Simulation summary

Within DFT-r2SCAN, B_i in Zr4HfN (C2/c, #15) is found to have a binding energy of a single interstitial B atom of 0.74 eV, a volume occupied by a single inserted B atom of 9.2 Å^3 and a total magnetic moment of the cell with one extra B atom relative to the pristine cell of 0.00 Bohr magnetons.